r2SCAN run on Nb₄ThC₅ (space group R-3m, No. 166) finished: unit cell volume (hexagonal axes, 30 atoms) = 372.3 Å³
PET-OMAD-S (machine-learned potential) run on PdPtCo₂Si₂ (space group P-4m2, No. 115) finished: conventional cell volume (6 atoms) = 79.82 Å³
r²SCAN+rVV10 run on RbAsS₆ (space group P2₁/m, No. 11) finished: unit-cell volume = 439.7 Å³, number of formula units Z = 2
r2SCAN run on G-phase Al₁₂Mn finished: cell volume (Z = 2) = 414.7 Å³, volume per atom = 15.95 Å³
PBE+U run on Ba2Fe3AgO6 (space group Fmmm) finished: conventional cell volume (Z = 8) = 1508 Å³
r2SCAN run on Ga₇Sr (space group P4/mmm, No. 123) finished: conventional cell volume (Z = 1) = 162.8 Å³
vdW-DF-cx run on YCa (space group Pm-3m, No. 221) finished: unit cell volume = 68.29 Å³, number of atoms in the cell = 2
r²SCAN+U run on PdFe₃Cu₂O₈ (space group R-3m, No. 166) finished: unit-cell volume (hexagonal axes, 42 atoms) = 458.6 Å³, volume per atom = 10.92 Å³
PET-MAD-S 1.6 (machine-learned potential) run on Ca6CuPdGa6Sn4 (space group P-62m) finished: unit cell volume = 409.9 Å³, number of atoms in the cell = 18, volume per atom = 22.77 Å³
HSE06 run on SnZnPb₂Se₄ (space group P2/m, No. 10) finished: volume of the conventional unit cell = 208.8 Å³, number of formula units Z = 1
MACE-MPA-0 (machine-learned potential) run on TiSiO4 (space group P2) finished: unit cell volume (Z = 3) = 290.4 Å³
SevenNet-0 (machine-learned potential) run on Ni₈CrV (space group P4/m, No. 83) finished: unit cell volume = 109.3 Å³, number of atoms in the cell = 10
GFN1-xTB (tight binding) run on Ge₅Si (space group P-3m1, No. 164) finished: unit cell volume = 287.1 Å³, number of atoms in the cell = 12
PET-OMat-S (machine-learned potential) run on AgCo₂Ir (space group R-3m, No. 166) finished: cell volume V (hexagonal axes, 24 atoms) = 328.2 Å³
r²SCAN+rVV10 run on CoHgF₅ (space group P-1, No. 2) finished: cell volume (Z = 2) = 177.8 Å³, volume per atom = 12.70 Å³
r²SCAN+D3(BJ) run on Sr₃NF₃ (space group Pm-3m, No. 221) finished: unit cell volume (7 atoms) = 135.2 Å³